First-principles data

compound & space group & method & volume [Å³/atom] \\
\hline
CaYCu2 & No. 123 & r²SCAN & 21.6 \\